* SnNiSb2 (space group Immm, #71): r2SCAN meta-GGA net magnetic moment 0.00 μB/formula unit
* Ir6NiFe2 (space group P42/mnm, #136): r2SCAN meta-GGA magnetic moment 0.00 μB/formula unit